Ga$_4$PAs$_2$Sb (space group R3m)
functional: PBEsol
lowest ω$_{opt}$(Γ) (< 0 if imaginary): 39.81 cm⁻¹
linear CTE α$_{avg}$ (300 K): 6.383 10⁻⁶/K
α$_{⊥c}$(300 K): 6.640 10⁻⁶/K
CTE ∥ c at 300 K: 5.867 10⁻⁶/K
mean Gruneisen parameter ⟨γ⟩ (300 K): 0.769
C$_p$ at 300 K: 185.92 J/(mol K)